DFT results

Formula & Symmetry & System & Functional & Remark & Result \\
\hline
amorphous Sn33.33O66.67 (at.%) & - & electrons trapped by the film itself, average over sites & DFT (r2SCAN) & the same calculation in HSE06 failed its lab check; a learned potential made the glass; only 1 of 6 sites gave a value & transition level (0/−2) above Ev 2.54 eV \\
C14H21NO & #4 & - & r²SCAN+rVV10 & - & compression modulus 12 GPa \\
Ga1 O3 Sc1 & #12 & - & r²SCAN with independent particles and HSE06's gap & - & Abbe number Vd 42.7; variation of the optical absorption onset with polarisation 0.38 eV; independent-particle electronic dielectric constant 3.56; maximum theoretical power conversion efficiency (PCE) of a solar absorber layer 500 nm thick 0.0 %; linear absorption coefficient at a wavelength of 589 nm 0.00 per μm \\
Ag3 Bi4 La3 & #220 & - & r²SCAN+rVV10 shifted to the HSE06 gap & - & optical absorption coefficient for vertical transitions at a wavelength of 589 nm 56 per μm; limiting efficiency of a 0.5-micrometre-thick solar cell based on the direct absorption spectrum 21.1 % \\